{"formula": "Ag2 Er1 Se4 Tb1", "sg": "Cmm2", "case": "Er vacancy", "xc": "r²SCAN with HSE06 band edges", "remark": "further charges may be stable", "unpaired electron count excluding 4f shells at charge -2": 1, "unpaired electron count excluding 4f shells at charge -3": 0.00}
{"formula": "Ba1 Bi1 O3", "sg": "R3", "xc": "hybrid DFT (HSE06)", "computed VBM–CBM gap [eV]": 2.93}
{"formula": "As1 Ir1 La4 Se2", "sg": "P2/m", "xc": "r²SCAN+rVV10", "La 5d projected DOS at the Fermi level (states/eV per La atom)": 1.13, "La 4f projected DOS at the Fermi level (states/eV per La atom)": 0.096, "Ir 5d projected DOS at the Fermi level (states/eV per Ir atom)": 0.22, "As 4s projected DOS at the Fermi level (states/eV per As atom)": 0.002, "As 4p projected DOS at the Fermi level (states/eV per As atom)": 0.12, "Se 4p projected DOS at the Fermi level (states/eV per Se atom)": 0.074}
{"formula": "demicheleite-(Br) (BiSBr)", "sg": "Pnma", "xc": "r²SCAN+rVV10", "S NQCC (absolute value) [MHz]": 7.89, "highest nuclear quadrupole resonance frequency of sulfur [MHz]": 4.31, "Vzz(Br) [×10²¹ V/m²]": -17.2, "electric field gradient asymmetry η at the bromine nucleus": 0.41, "Br NQCC (absolute value) [MHz]": 128, "highest nuclear quadrupole resonance frequency of bromine [MHz]": 65.8}
{"formula": "C2 Hf3 Zn1", "sg": "P63/mmc", "xc": "DFT (r2SCAN)", "CIELAB lightness": 69, "a*": 12, "CIELAB b* (+ yellow, − blue)": 5, "CIELAB chroma C*": 13}
{"formula": "(010)-oriented C1 La1 O1 surface", "sg": "C2/m", "case": "t_film = 4.0 Å", "xc": "optB88-vdW", "computed VBM–CBM gap [eV]": 3.56}
{"formula": "F2 Mn3 O4 Si1", "sg": "Pnma", "xc": "r²SCAN+U", "manganese 3d occupation number per atom": 5.2, "VBM-referenced center of mass of the occupied Mn 3d partial DOS [eV]": -2.29, "silicon 3p occupation number per atom": 0.9, "VBM-referenced center of mass of the occupied Si 3p partial DOS [eV]": -5.61, "oxygen 2p occupation number per atom": 5.2, "VBM-referenced center of mass of the occupied O 2p partial DOS [eV]": -4.16}
{"formula": "Ca4Nb2O9", "sg": "P21/c", "case": "Sm on Ca's site, site 4e at 0.29 0.5 0.77", "xc": "r²SCAN with HSE06 band edges", "remark": "further charges may be stable; 4f levels left out", "transition level ε(0/1+) measured from the VBM [eV]": 4.35, "transition level ε(0/1+) measured down from the CBM [eV]": 0.60}